Computed values

With MS-PBEl, we obtain for MnCdTe2 (P-4m2) a magnetic moment per atom of 1.25 μB/atom. With r2SCAN, we obtain for BaNdAlO4 (P212121) (remark: 4f moments left out) a magnetic moment per atom of 0.00 μB/atom. With LDA (VWN), we obtain for TiAg5 (P4/mmm) (using the ZrAg5 cell parameters) a magnetic moment per atom of 0.00 μB/atom. Calculations on Mg2ZnAs2 (P3m1) with r2SCAN+rVV10 yield a magnetic moment per atom of 0.00 μB/atom. Calculations on Cr5Os (P4/mmm) with r2SCAN yield a magnetic moment per atom of 0.29 μB/atom. With optB86b-vdW, we obtain for body-centered cubic Nb a magnetic moment per atom of 0.00 μB/atom. With r2SCAN, we obtain for Nb2VAuN (P4/mmm) a magnetic moment per atom of 0.00 μB/atom. With r2SCAN, we obtain for CuZr2S4 (Fd-3m) a magnetic moment per atom of 0.00 μB/atom. Calculations on NdPd2Sn2 (P4/nmm) with r2SCAN (remark: 4f moments left out) yield a magnetic moment per atom of 0.00 μB/atom. With HSE06, we obtain for Zn2GeVAs4 (I-42m) (using the Zn2GeSiAs4 cell parameters) a magnetic moment per atom of 0.12 μB/atom. Calculations on CuNiPdO4 (Imma) with r2SCAN+U yield a magnetic moment per atom of 0.00 μB/atom. Calculations on CrPdFe4 (F-43m) with HSE06 yield a magnetic moment per atom of 2.72 μB/atom.